First-principles data

Crystal; Space group; Method; Result
Ti5MnSb2; I4/mcm, tetragonal; r2SCAN meta-GGA; "per-atom electron population of the occupied Sb(5p) states 3.8; occupied Sb 5p band center relative to the Fermi level -3.86 eV"
Y3Mg3Pt2Cu; P-62m; r2SCAN meta-GGA; "per-atom electron population of the occupied Y(4d) states 2.3; occupied Y 4d band center relative to the Fermi level -2.25 eV; per-atom electron population of the occupied Pt(5d) states 9.1; occupied Pt 5d band center relative to the Fermi level -3.53 eV; per-atom electron population of the occupied Cu(3d) states 9.8; occupied Cu 3d band center relative to the Fermi level -3.21 eV"
LiPtRhO4; Imma, orthorhombic; r2SCAN meta-GGA; "per-atom electron population of the occupied Pt(5d) states 7.7; VBM-referenced center of mass of the occupied Pt 5d partial DOS -4.26 eV; per-atom electron population of the occupied Rh(4d) states 7.3; VBM-referenced center of mass of the occupied Rh 4d partial DOS -2.14 eV; per-atom electron population of the occupied O(2p) states 4.9; VBM-referenced center of mass of the occupied O 2p partial DOS -4.60 eV"
ScNiRuGa; F-43m, cubic; r2SCAN meta-GGA; "per-atom electron population of the occupied Ga(4s) states 1.2; occupied Ga 4s band center relative to the Fermi level -7.44 eV; per-atom electron population of the occupied Ga(4p) states 2.4; occupied Ga 4p band center relative to the Fermi level -3.55 eV"